Calculated properties

Crystal & Space group & Case & Method & Median mean free path Λ of thermal energy carriers [nm] & Median phonon group velocity (heat-carrying modes) [km s⁻¹] & Median τ of heat-carrying phonons [ps] \\
\hline
La$_3$SbO$_4$Cl$_4$ & Pmm2, no. 25 & at 300 K & r2SCAN & 8.7 & 2.3 & 3.9 \\
zircon (ZrSiO$_4$) & - & at 600 K & r2SCAN & 22 & 4.4 & 4.3 \\
InB$_5$O$_8$(OH)$_2$ & C2, no. 5 & at 600 K & r2SCAN & 31 & 4.5 & 6.3 \\
InAl2P3 & Cc & at 600 K & r2SCAN & 220 & 3.3 & 57 \\
K$_3$CuS$_2$ & R-3c, no. 167 & at 300 K & r2SCAN+rVV10 & 27 & 2.0 & 11 \\
Sr3CuFe2O8 & Pmm2 & at 300 K & r2SCAN+U & 1.9 & 3.1 & 0.65 \\